Computed values

K3(NO2)2I in C2/m, no. 12, element: O by the Bethe-Salpeter equation for an X-ray absorption spectrum (on r2SCAN's bands) → cross-section at the first peak of the O K edge by the Bethe-Salpeter equation 2.980 Mb